Within DFT (r2SCAN), Sr₅Pd₂Au (I4/mcm, tetragonal) (remark: metallic, and in good metals electrons carry most of the heat) is found to have a ratio of bulk to shear moduli (K/G) of 2.71, a compressional wave velocity of 2.93 km s⁻¹, a sound velocity vT (shear mode) of 1.45 km s⁻¹, a vm of 1.63 km s⁻¹, a Debye temperature TD of 153 K and a glass limit of κ_lat of 0.32 W/(m K).
Na3Ca3InP4 (P63mc) was studied in r²SCAN shifted to the HSE06 gap, where its no(589 nm) equals 2.92 and its real part of the refractive index for E ∥ c at 589 nm equals 2.98.
Within WC, MnFe₅Pd₂ (I4/mmm, tetragonal) is found to have a DOS near EF (about ±0.2 eV) of 1.167 states/eV per atom, a degree of spin polarisation around EF of -39.21 % and a largest local spin magnetic moment μ_spin of 3.015 Bohr magnetons.
Within r²SCAN+rVV10, MgHfCl6 (P-31c) is found to have a DOS effective mass md* of the conduction band of 11 mₑ, a NC (300 K) of 9.2e+20 per cm³, an energy separation between the two lowest conduction bands of 0.00 eV, an effective mass of holes of 2.2 mₑ, an effective hole mass for density of states calculations of 4.7 mₑ and an effective density of states for holes at T = 300 K of 2.5e+20 per cm³.
Within strained cells' levels (r²SCAN, without spin-orbit coupling), ZrSe2 (P-3m1) (temperature: 600, bands: hse06, carriers: electrons, doping: 19) is found to have an electron deformation potential of 3.2 eV.
Within r²SCAN with HSE06 band edges, a manganese-for-germanium substitution (Mn_Ge) in GeSiS₄ (I-4, tetragonal) is found to have an unpaired electron count at charge +1 of 2, an unpaired electron count at charge 0 of 3, an unpaired electron count at charge -1 of 4 and an unpaired electron count at charge -2 of 5.
Within DFT (r2SCAN), Nb₂Ru₅SiB₂ (P4/mbm, tetragonal) is found to have a bulk modulus K of 297 GPa.
Al0.125Ga0.875As0.0625Sb0.9375/AlSb on GaSb(110) was studied in HSE06 + SOC, where its conduction band offset (AlSb relative to Al₀.₁₂₅Ga₀.₈₇₅As₀.₀₆₂₅Sb₀.₉₃₇₅) equals 0.450 eV, its valence band offset (Al₀.₁₂₅Ga₀.₈₇₅As₀.₀₆₂₅Sb₀.₉₃₇₅ relative to AlSb) equals 0.345 eV, its theoretical band gap of Al₀.₁₂₅Ga₀.₈₇₅As₀.₀₆₂₅Sb₀.₉₃₇₅ equals 0.638 eV and its theoretical band gap of AlSb equals 1.433 eV.
MgCdGe (F-43m, cubic) (+2.25% uniaxial strain along [111], other dimensions held) was studied in HISS (remark: doubtful: so small a gap may close between the k-points), where its theoretical band gap equals 0.10 eV.
Within DFT-PBEsol, CuPdSn₆ (R-3, rhombohedral) is found to have a mass density of 7.847 g/cm3, a mean nearest-neighbor separation of 2.624 Å, a length of lattice vector a of 6.351 Å, a unit cell dimension c of 16.04 Å and a mean distance between the palladium site and the 6 closest atoms of 2.662 Å.
Within DFT (r2SCAN), the (001) CuGa₃P₂Se₂ surface (P-4m2, tetragonal) is found to have a surface energy σ of 0.37 J/m^2.
Sr₂Mg₃ (Cmce, orthorhombic) was studied in DFT (r2SCAN), where its Fermi-level density of states equals 0.74 per eV per atom.
Within PBEsol on HSE06 bands + SOC, InGa2P3 (I-4m2) (+1.5% biaxial strain in the (001) plane) is found to have a mean mobility of electrons over crystal directions at 300 K of 2105 cm²/(V s), a directionally averaged electron mobility in the plane of the applied strain at T = 300 K of 2297 cm²/(V s), a μn (300 K, normal to strain plane) of 1720 cm²/(V s), an orientation-averaged mobility of holes at 300 K of 174.2 cm²/(V s), an average hole mobility in the strained plane at 300 K of 171.0 cm²/(V s) and a component of the hole mobility tensor normal to the strained plane at 300 K of 180.6 cm²/(V s).
Within r²SCAN+rVV10 with HSE06 band edges, the CaF₂(110)/La₂Hf₂O₇(110) heterointerface is found to have a valence band offset (CaF₂ relative to La₂Hf₂O₇) of -2.38 eV and a conduction band offset (CaF₂ relative to La₂Hf₂O₇) of 1.21 eV.
Ag₂ZnZrTe₄ (I-4, tetragonal) was studied in DFT (r2SCAN), where its lowest zone-centre optic mode frequency (negative when imaginary) equals 28.98 cm^-1.
sodium pentafluoroorthotellurate (P-1, triclinic) was studied in r²SCAN+rVV10, where its bulk modulus K equals 18 GPa.